{"compound": "Rb2LiSbCl6", "space_group": "Fm-3m", "method": "r2SCAN meta-GGA", "total spin moment [μB per formula unit]": 0.00}
{"compound": "Rb4CuCdSnAs", "space_group": "Pmma", "method": "r2SCAN meta-GGA", "magnetic moment per formula unit [μB]": 0.00}
{"compound": "Sr2Ti2O5 (strontium titanium oxide)", "space_group": "P42/mmc", "method": "r2SCAN meta-GGA", "remark": "the magnetic order is undecided", "magnetic moment per formula unit [μB]": 0.46}
{"compound": "KIO4", "space_group": "I41/amd", "method": "r2SCAN meta-GGA", "magnetic moment [μB/formula unit]": 0.00}
{"compound": "intermetallic FeCo3Au3", "space_group": "R3m", "method": "r2SCAN meta-GGA", "remark": "another spin order may be lower", "total magnetic moment [μB per formula unit]": 8.68}
{"compound": "Ba3Ti3O8 (barium titanium oxide)", "space_group": "Cmcm", "method": "r2SCAN meta-GGA", "total magnetic moment per formula unit [μB]": 1.97}
{"compound": "intermetallic FeCoNi2", "space_group": "F-43m", "method": "revPBE", "magnetic moment per formula unit [μB]": 5.66}
{"compound": "intermetallic Co2NiAg", "space_group": "P21/m", "method": "r2SCAN meta-GGA", "remark": "another spin order may be lower", "magnetic moment per formula unit [μB]": 4.31}